Simulation summary

[r2SCAN] Mn2CoAl (space group F-43m), Ag substituting for Mn (next to 4 Al and 4 Mn), 12.5% Ag: lattice parameter a = 5.965 Å, average nearest-neighbor distance at the 8-coordinate dopant site = 2.614 Å, per-atom volume change ΔV/V_0 = 3.008 %
[r2SCAN] Pd2YSb (space group P63/mmc, No. 194): lattice parameter a = 4.529 Å, length of lattice vector c = 9.105 Å, ρ_calc = 8.694 g/cc, ⟨d_NN⟩ = 2.803 Å
[PBEsol] PbLi2GeS3Se (space group Cm, No. 8): lattice parameter a = 7.775 Å, length of lattice vector b = 9.182 Å, length of lattice vector c = 6.059 Å, ρ_calc = 4.641 g/cc, ⟨d_NN⟩ = 2.380 Å, lattice angle β of the conventional cell = 129.1 °
[PBEsol] SnMnNa2I6 (space group R3, No. 146): lattice parameter a = 7.755 Å, length of lattice vector c = 20.67 Å, ρ_calc = 4.540 g/cc, ⟨d_NN⟩ = 2.942 Å